Computed values

At the r2SCANh level, tetragonal ordered Mg0.5Zn0.5S (space group P-4m2, No. 115) shows a cell volume V of 84.40 Å³, a number of atoms in the cell of 4 and a volume per atom of 21.10 Å³.
According to rVV10, monoclinic Ta4WSe10 (tantalum tungsten selenide) (space group Cm, No. 8) has a cell volume V of 675.7 Å³ and a number of formula units Z of 2.
At the DFT-PBEsol level, tetragonal intermetallic Nb2PtAu (space group I4/mmm, No. 139) shows a cell volume V of 130.9 Å³ and a number of formula units Z of 2.
According to DFT-PBEsol, hexagonal intermetallic Ti3Hf (space group P63/mmc, No. 194) has a cell volume V of 143.1 Å³, a number of formula units Z of 2 and a volume per atom of 17.89 Å³.
According to DFT-PBEsol, orthorhombic ZrTaMo2Si8 (zirconium tantalum molybdenum silicide) (space group C222, No. 21) has a cell volume V (Z = 2) of 342.6 Å³.
According to DFT-r2SCAN, LiGdRhSb (space group F-43m) has a cell volume V (Z = 4) of 295.0 Å³.
At the WC level, monoclinic Li3VO4 (lithium vanadium oxide) (space group C2/m, No. 12) shows a cell volume V of 132.8 Å³, a number of atoms in the cell of 16 and a volume per atom of 8.300 Å³.
According to DFT-PBEsol, IrCu8 (space group I4/mmm) has a cell volume V of 212.4 Å³, a number of formula units Z of 2 and a volume per atom of 11.80 Å³.
According to r2SCAN+rVV10, cubic RhSbSe (space group P213, No. 198) has a cell volume V (12 atoms) of 238.3 Å³.
According to MACE-MPA-0 (machine-learned potential), trigonal BaAlSnH (barium aluminum tin hydride) (space group P3m1, No. 156) has a cell volume V of 97.77 Å³, a number of formula units Z of 1 and a volume per atom of 24.44 Å³.
At the MACE-MPA-0 (machine-learned potential) level, tetragonal intermetallic FePtCo6 (space group P4/mmm, No. 123) shows a cell volume V (Z = 1) of 94.17 Å³ and a volume per atom of 11.77 Å³.
At the DFT-PBE level, La3V2N7 (space group I4/mmm) shows a cell volume V (Z = 2) of 311.0 Å³.